Calculated properties

When Dy2Co3Si5 (space group Ibam) is calculated with r²SCAN, the average Dy Bader charge is 1.58 e, the average Co Bader charge is -0.77 e and the average Si Bader charge is -0.17 e.
When HoCoC (space group P4$_2$/mmc) is calculated with r²SCAN, the average Ho Bader charge is 1.73 e, the average Co Bader charge is -0.06 e and the average C Bader charge is -1.66 e.
When Ti$_3$MnCo$_4$ (space group R$\bar{3}$m) is calculated with r²SCAN, the average Ti Bader charge is 1.35 e, the average Mn Bader charge is 0.31 e and the average Co Bader charge is -1.09 e.
When YScIn (space group I4mm) is calculated with r²SCAN, the average In Bader charge is -1.69 e.
When RbSrInBr$_6$ (space group P$\bar{3}$1c) is calculated with r²SCAN+rVV10, the average Rb Bader charge is 0.86 e, the average Sr Bader charge is 1.60 e, the average In Bader charge is 1.55 e and the average Br Bader charge is -0.67 e.
We ran r²SCAN on CaB2S4 (space group Cc) and found that its average Ca Bader charge is 1.59 e, its average B Bader charge is 1.71 e and its average S Bader charge is -1.25 e.
When Nb$_6$NiRh (space group Pm$\bar{3}$) is calculated with r²SCAN, the average Nb Bader charge is 0.50 e, the average Ni Bader charge is -1.18 e and the average Rh Bader charge is -1.81 e.
When Mg$_2$Rh$_3$Sn (space group P$\bar{3}$m1) is calculated with r²SCAN, the average Mg Bader charge is 1.60 e, the average Rh Bader charge is -1.25 e and the average Sn Bader charge is 0.55 e.
When AgAl2 (space group P-3m1) is calculated with r²SCAN, the average Ag Bader charge is -0.84 e and the average Al Bader charge is 0.42 e.
We ran r²SCAN+rVV10 on NdAl3Br12 (space group P3_121, No. 152) and found that its average Nd Bader charge is 2.04 e, its average Al Bader charge is 2.36 e and its average Br Bader charge is -0.76 e.
We ran r²SCAN on Nb$_4$VW$_3$ (space group Pmmn) and found that its average Nb Bader charge is 0.29 e, its average V Bader charge is 0.63 e and its average W Bader charge is -0.60 e.
We ran r²SCAN on ScAg2Ga2 (space group R-3m) and found that its average Sc Bader charge is 1.48 e, its average Ag Bader charge is -0.44 e and its average Ga Bader charge is -0.30 e.
We ran r²SCAN on La$_2$Mg$_6$Zn$_3$ (space group P$\bar{6}$2m) and found that its average La Bader charge is 1.33 e and its average Zn Bader charge is -2.49 e.
We ran r²SCAN on NbV3Ga2C2 (space group P3m1) and found that its average Nb Bader charge is 1.17 e, its average V Bader charge is 1.24 e, its average Ga Bader charge is -0.64 e and its average C Bader charge is -1.80 e.
We ran r²SCAN on AgZnAl$_2$ (space group P4mm) and found that its average Ag Bader charge is -0.47 e, its average Zn Bader charge is -0.18 e and its average Al Bader charge is 0.32 e.
We ran r²SCAN+rVV10 on Ba$_3$OS$_2$ (space group C2/c) and found that its average Ba Bader charge is 1.46 e, its average O Bader charge is -1.44 e and its average S Bader charge is -1.47 e.
We ran r²SCAN on EuMg2Al2N4 (space group Cm) and found that its average Eu Bader charge is 1.41 e, its average Mg Bader charge is 1.68 e, its average Al Bader charge is 2.46 e and its average N Bader charge is -2.42 e.
When CuAl2S4 (space group I-42m) is calculated with r²SCAN, the average Cu Bader charge is 0.68 e, the average Al Bader charge is 2.34 e and the average S Bader charge is -1.34 e.
When C3H10BaNO9P3 (space group P-1) is calculated with r²SCAN+rVV10, the average Ba Bader charge is 1.72 e, the average C Bader charge is -0.39 e, the average P Bader charge is 3.68 e, the average O Bader charge is -1.53 e, the average N Bader charge is -1.03 e and the average H Bader charge is 0.32 e.
When La$_2$HfFe$_9$ (space group R$\bar{3}$m) is calculated with r²SCAN, the average La Bader charge is 0.91 e, the average Hf Bader charge is 1.54 e and the average Fe Bader charge is -0.37 e.
When IrCuSn$_4$ (space group I4/mcm) is calculated with r²SCAN, the average Ir Bader charge is -1.27 e, the average Cu Bader charge is 0.04 e and the average Sn Bader charge is 0.31 e.
When K2TlBi (space group Pbcm) is calculated with r²SCAN+rVV10, the average K Bader charge is 0.73 e, the average Tl Bader charge is -0.26 e and the average Bi Bader charge is -1.21 e.
We ran r²SCAN on Na$_2$ZnPd$_2$O$_6$ (space group C2/m) and found that its average Na Bader charge is 0.88 e, its average Zn Bader charge is 1.33 e, its average Pd Bader charge is 1.45 e and its average O Bader charge is -1.00 e.
When K$_3$Fe$_2$Se$_4$ (space group Pnma) is calculated with r²SCAN+rVV10, the average K Bader charge is 0.80 e, the average Fe Bader charge is 0.96 e and the average Se Bader charge is -1.08 e.